First-principles data

DFT-r2SCAN gives a Pt7RhO15Cl(12-32) slab (space group R3) a surface energy per unit area of 1.4 J/m2.
DFT-HSE06 predicts that an O_{Br} center in TbBi2O4Br (space group P4/mmm) (remark: 4f levels left out) has a trap level Et − Ev (+/-) of 0.98 eV and a trap depth Ec − Et (+/-) of 1.30 eV.
DFT-r2SCAN gives Cu3NiTi8S16 (space group R3m) a density of electronic states at εF of 0.49 per eV per atom.
DFT-HSE06 gives aluminum phosphate (AlPO4) (space group P21) (+2.4% (001) biaxial strain, out-of-plane dimension fixed) a minimum optical phonon frequency ω_min at the Γ point (imaginary modes negative) of -27.58 1/cm.
DFT-r2SCAN predicts that Li2PrCoH8 (space group P-3m1) has a lithium electric field gradient (Vzz) of 0.042 ×10²¹ V/m², a Li-site field-gradient asymmetry parameter of 0.00, a Li NQCC (absolute value) of 0.040 MHz, a highest Li NQR frequency of 0.020 MHz, a cobalt electric field gradient (Vzz) of 2.57 ×10²¹ V/m² and a Co-site field-gradient asymmetry parameter of 0.00.
DFT-HSE06 gives NaCl-type gallium telluride ([001], [110] shear strain component = +4.5%) a calculated E_gap of 0.0 eV. Measurements on unstrained GaTe (layered, C2/m) find a band gap of 1.8 eV (0 K).
DFT-PBEsol predicts that CaMg2AsP (space group P3m1) (periodic 1/1 multilayer) has a S-wave velocity of the polycrystalline material of 3.718 km/s and a ΘD (elastic) of 436.4 K.
DFT-r2SCAN predicts that Pb3(PO4)2 (space group C2/c) has a √⟨u_a²⟩ of O at 298 K of 0.141 Å, an rms displacement of O along the b axis at 298 K of 0.127 Å and an rms thermal displacement of O atoms parallel to c at 298 K of 0.132 Å.
r²SCAN+U predicts that tetragonal Ba2CoSi2O7 has a per-atom electron population of the occupied Ba(5p) states of 5.9, a Ba 5p-band center vs. VBM (occupied states) of -11.10 eV, a per-atom electron population of the occupied Co(3d) states of 7.2, a Co 3d-band center vs. VBM (occupied states) of -2.54 eV, a per-atom electron population of the occupied Si(3p) states of 0.9 and a Si 3p-band center vs. VBM (occupied states) of -4.72 eV.
DFT-r2SCAN gives Hf2BTe (space group R-3m) a ρ0λ within the basal plane of 11.47 10⁻¹⁶ Ω m² and a ρλ along the c-axis of 128.8 10⁻¹⁶ Ω m².
r²SCAN with HSE06 band edges predicts that a V_{Ag} center in K2AgSb3O9 (space group Pn-3) (growth conditions most conducive to defect formation) (remark: further charges may be stable) has a ΔHf (EF = E_VBM + Eg/2) of 0.68 eV.
HSE06 + SOC predicts that the Zn0.0625Cd0.9375Te/MgTe interface on Zn0.1875Cd0.8125Te(001) has a ΔEc (MgTe relative to Zn0.0625Cd0.9375Te) of 0.990 eV, a ΔEv (Zn0.0625Cd0.9375Te relative to MgTe) of 0.736 eV, a calculated Eg(Zn0.0625Cd0.9375Te) of 1.28 eV and a calculated Eg(MgTe) of 3.01 eV.
DFT-r2SCAN gives Nb3Cu3C (space group Fd-3m) a free-carrier plasma energy without interband screening of 3.34 eV, a lowest-energy plasmon of 17.70 eV, a solar energy absorption of an opaque layer of 39 %, a luminous transmittance of a 10 nm thick film of 23 % and a mean interband ε″ (800–2500 nm) of 50.
r²SCAN+rVV10 gives PtNiCu2 (space group I-4m2) a formation energy from the elements of -0.1 eV atom⁻¹.
r²SCAN+U+rVV10 gives TlMnGe2Br8 (space group P-1) a conduction-band effective mass of 5.50 m₀.
r²SCAN+rVV10 predicts that CsHfSe2F (space group P21/m) has a calculated min. direct gap (incl. SOC) of 1.68 eV.
DFT-r2SCAN predicts that SrMnCoAs2 (space group I-4m2) has a plasma frequency of 0.66 eV, a √⟨v_F²⟩ of 1.62 ×10⁵ m/s, a product of electrical resistivity ρ and carrier mean free path λ of 222 ×10⁻¹⁶ Ω m², a ħω_p,min of 0.59 eV, a largest principal value of ωp of 0.78 eV and a ρ0λ along the best axis of 209 ×10⁻¹⁶ Ω m².
r²SCAN+U predicts that Mg30ZnFeO32 (space group P4/mmm) has a conduction-band effective mass of 13.00 m₀.
DFT-r2SCAN gives ZrTiPd2Sn2 (space group Pm) a modulus of elasticity in shear of 56.6 GPa, a Young's modulus (Y) of 148 GPa, a Poisson's coefficient ν of 0.31, a crystal density of 7.95 g/cm3, a bulk modulus of 129 GPa and a universal anisotropy index (5G_V/GR + KV/KR − 6) of 0.15.
DFT-r2SCAN predicts that the (101) surface of BaMg2F6 (space group P4/mmm) (ending in half a plane of F over F and MgF) has a surface energy per unit area of 0.5 J/m2.
LAK predicts that BaNiS2O8 (space group R-3) has a formation energy from the elements of -2.1 eV atom⁻¹.
r²SCAN+rVV10 gives RhPBr2 (space group P3m1) an energy spacing of the two uppermost valence bands of 0.00 eV.
DFT-r2SCAN predicts that Ba4InSbO8 (space group Cmmm) has a formation energy from the elements of -2.6 eV atom⁻¹.
DFT-r2SCAN gives IrNb4S8 (space group P63/mmc) a mean Ir Bader volume of 15.6 Å3, a mean Nb Bader volume of 13.1 Å3 and a mean S Bader volume of 20.4 Å3.
DFT-r2SCAN gives NpAsSe (space group P21/m) a density of electronic states at εF of 0.057 per eV per atom.
r²SCAN with HSE06 band edges predicts that a Br_{Se} center in Nb2Pd3Se8 (space group Pbam) (4h site at (0.07, 0.38, 0.5)) (remark: further charges may be stable) has a no-phonon line energy for hole trapping by the defect in charge state 0 of 0.80 eV, a relaxation energy for hole capture in charge state 0 of 0.06 eV, a peak emission energy Eem for hole capture at charge 0 (if radiative) of 0.74 eV and an emission FWHM at 300 K for hole capture in charge state 0 of 0.13 eV.
r²SCAN shifted to the HSE06 gap gives Ba(O2)2 (space group C2) an index of refraction at 51° to the a-axis for a wavelength of 589 nm of 1.86, a refractive index (589 nm, 32° from c) of 2.09 and a refractive index at 589 nm for light polarized along b of 2.17.
r²SCAN + SOC predicts that holes in K2TiHF7 (space group P21/m) (remark: The holes are so heavy that they may hop rather than move in bands, which the calculation assumes) has a thermopower S with 1e+18 carriers/cm³ at 600 K of 881 uV/K, a thermopower S with 1e+19 carriers/cm³ at 600 K of 683 uV/K, a thermopower S with 1e+20 carriers/cm³ at 600 K of 484 uV/K and a thermopower S with 1e+21 carriers/cm³ at 600 K of 284 uV/K.
r²SCAN, from the Fermi surface predicts that ScSe (space group P63/mmc) has a mean plasma frequency of 3.63 eV.
r²SCAN with HSE06 band edges gives a Sn_{Si} center in 3C-silicon carbide (growth conditions most conducive to defect formation) a ΔHf (EF = E_VBM + Eg/2) of 2.47 eV.
DFT-r2SCAN gives V2WCr (space group P4/mmm) an average volume per atom of 14 Å^3/atom.
DFT-PBEsol predicts that Pb2SrHf2O7 (space group I4/mmm) has a minimum optical phonon frequency ω_min at the Γ point (imaginary modes negative) of -96.38 1/cm, a mean clamped-ion dielectric constant of 5.988, a zero-frequency electronic refractive index (directional average) of 2.447 and a signed birefringence (nε − nω) of -0.042.